Calculated properties

Cu<sub>3</sub>Mn<sub>4</sub>Sc<sub>2</sub>C<sub>3</sub> [C2/c] | DFT-r2SCAN | magnetic moment 0.0 μB per atom